First-principles data

Q: What does HSE06 + SOC give for holes in C10H16O10Zn in P-1 (remark: The holes are so heavy that they may hop rather than move in bands, which the calculation assumes)?
A: The Seebeck coefficient at 900 K (doping 1e+18 per cm³) is 740 μV/K, the Seebeck coefficient at 900 K (doping 1e+19 per cm³) is 542 μV/K, the Seebeck coefficient at 900 K (doping 1e+20 per cm³) is 342 μV/K and the Seebeck coefficient at 900 K (doping 1e+21 per cm³) is 135 μV/K.

Q: What does r2SCAN + SOC give for valence-band holes in dilithium 4,4'-biphenyldicarboxylate (C₁₄H₈Li₂O₄) (remark: The holes are so heavy that they may hop rather than move in bands, which the calculation assumes)?
A: The Seebeck coefficient at 900 K (doping 1e+18 per cm³) is 774 μV/K, the Seebeck coefficient at 900 K (doping 1e+19 per cm³) is 576 μV/K, the Seebeck coefficient at 900 K (doping 1e+20 per cm³) is 377 μV/K and the Seebeck coefficient at 900 K (doping 1e+21 per cm³) is 176 μV/K.

Q: What does HSE06 + SOC give for electrons in SrHfO3 in Imma?
A: The Seebeck coefficient at 900 K (doping 1e+18 per cm³) is -610 μV/K, the Seebeck coefficient at 900 K (doping 1e+19 per cm³) is -413 μV/K, the Seebeck coefficient at 900 K (doping 1e+20 per cm³) is -228 μV/K and the Seebeck coefficient at 900 K (doping 1e+21 per cm³) is -112 μV/K.

Task: estimate the r2SCAN + SOC result for valence-band holes in RbSbS₂ in #2.
Answer: Seebeck coefficient at 900 K (doping 1e+18 per cm³) 809 μV/K, Seebeck coefficient at 900 K (doping 1e+19 per cm³) 611 μV/K, Seebeck coefficient at 900 K (doping 1e+20 per cm³) 413 μV/K and Seebeck coefficient at 900 K (doping 1e+21 per cm³) 217 μV/K

Q: What does HSE06 + SOC give for valence-band holes in CaPdB₂O₆ in #148?
A: The Seebeck coefficient at 900 K (doping 1e+18 per cm³) is 867 μV/K, the Seebeck coefficient at 900 K (doping 1e+19 per cm³) is 669 μV/K, the Seebeck coefficient at 900 K (doping 1e+20 per cm³) is 471 μV/K and the Seebeck coefficient at 900 K (doping 1e+21 per cm³) is 273 μV/K.

Q: What does r2SCAN + SOC give for holes in Y3NbO7 in C2221?
A: The Seebeck coefficient at 900 K (doping 1e+18 per cm³) is 763 μV/K, the Seebeck coefficient at 900 K (doping 1e+19 per cm³) is 565 μV/K, the Seebeck coefficient at 900 K (doping 1e+20 per cm³) is 368 μV/K and the Seebeck coefficient at 900 K (doping 1e+21 per cm³) is 184 μV/K.

Task: estimate the r2SCAN + SOC result for holes in Zr3SnO8 in P-43m.
Answer: Seebeck coefficient at 900 K (doping 1e+18 per cm³) 905 μV/K, Seebeck coefficient at 900 K (doping 1e+19 per cm³) 706 μV/K, Seebeck coefficient at 900 K (doping 1e+20 per cm³) 508 μV/K and Seebeck coefficient at 900 K (doping 1e+21 per cm³) 308 μV/K

Q: What does r2SCAN + SOC give for electron carriers in SnCdSbAs in #24 (remark: The undoped crystal's own electrons and holes change the coefficient by 10 μV/K or more up to 10¹⁸ per cm³ at 300 K, up to 10¹⁹ at 600 K and up to 10¹⁹ at 900 K, and the second set's often at heavier doping and lower temperature too. Those values hang on the gap, and on giving electrons and holes the same relaxation time. r2SCAN usually makes a gap too narrow. HSE06 gives these bands a gap of 0.01 eV)?
A: The Seebeck coefficient at 900 K (doping 1e+18 per cm³) is -87 μV/K, the Seebeck coefficient at 900 K (doping 1e+19 per cm³) is -128 μV/K and the Seebeck coefficient at 900 K (doping 1e+20 per cm³) is -138 μV/K.

Q: What does r2SCAN + SOC give for electron carriers in ScBr₃ in #148?
A: The Seebeck coefficient at 900 K (doping 1e+18 per cm³) is -841 μV/K, the Seebeck coefficient at 900 K (doping 1e+19 per cm³) is -643 μV/K, the Seebeck coefficient at 900 K (doping 1e+20 per cm³) is -444 μV/K and the Seebeck coefficient at 900 K (doping 1e+21 per cm³) is -244 μV/K.

Q: What does DFT-HSE06 give for electron carriers in IrNdSi₃ in #107?
A: The Seebeck coefficient at 900 K (doping 1e+18 per cm³) is 8 μV/K, the Seebeck coefficient at 900 K (doping 1e+19 per cm³) is 8 μV/K, the Seebeck coefficient at 900 K (doping 1e+20 per cm³) is 8 μV/K and the Seebeck coefficient at 900 K (doping 1e+21 per cm³) is 7 μV/K.

Q: What does r2SCAN + SOC give for valence-band holes in GaLiBr₄ in #14?
A: The Seebeck coefficient at 900 K (doping 1e+18 per cm³) is 770 μV/K, the Seebeck coefficient at 900 K (doping 1e+19 per cm³) is 572 μV/K, the Seebeck coefficient at 900 K (doping 1e+20 per cm³) is 374 μV/K and the Seebeck coefficient at 900 K (doping 1e+21 per cm³) is 179 μV/K.

Q: What does DFT-HSE06 give for valence-band holes in Er₂O₂S in #164?
A: The Seebeck coefficient at 900 K (doping 1e+18 per cm³) is 725 μV/K, the Seebeck coefficient at 900 K (doping 1e+19 per cm³) is 527 μV/K, the Seebeck coefficient at 900 K (doping 1e+20 per cm³) is 329 μV/K and the Seebeck coefficient at 900 K (doping 1e+21 per cm³) is 137 μV/K.

Q: What does r2SCAN + SOC give for valence-band holes in Mo₄BiAgO₁₄ in #79 (remark: The holes are so heavy that they may hop rather than move in bands, which the calculation assumes)?
A: The Seebeck coefficient at 900 K (doping 1e+18 per cm³) is 782 μV/K, the Seebeck coefficient at 900 K (doping 1e+19 per cm³) is 584 μV/K, the Seebeck coefficient at 900 K (doping 1e+20 per cm³) is 385 μV/K and the Seebeck coefficient at 900 K (doping 1e+21 per cm³) is 182 μV/K.

Task: estimate the HSE06 + SOC result for electron carriers in Ba₃P₃N₇ in #13.
Answer: Seebeck coefficient at 900 K (doping 1e+18 per cm³) -751 μV/K, Seebeck coefficient at 900 K (doping 1e+19 per cm³) -553 μV/K, Seebeck coefficient at 900 K (doping 1e+20 per cm³) -354 μV/K and Seebeck coefficient at 900 K (doping 1e+21 per cm³) -155 μV/K

Q: What does r2SCAN + SOC give for electron carriers in La₂CaTe₄ in #122?
A: The Seebeck coefficient at 900 K (doping 1e+18 per cm³) is -708 μV/K, the Seebeck coefficient at 900 K (doping 1e+19 per cm³) is -515 μV/K, the Seebeck coefficient at 900 K (doping 1e+20 per cm³) is -325 μV/K and the Seebeck coefficient at 900 K (doping 1e+21 per cm³) is -156 μV/K.

Q: What does HSE06 + SOC give for electron carriers in gamma-WO₃?
A: The Seebeck coefficient at 900 K (doping 1e+18 per cm³) is -647 μV/K, the Seebeck coefficient at 900 K (doping 1e+19 per cm³) is -448 μV/K, the Seebeck coefficient at 900 K (doping 1e+20 per cm³) is -252 μV/K and the Seebeck coefficient at 900 K (doping 1e+21 per cm³) is -83 μV/K.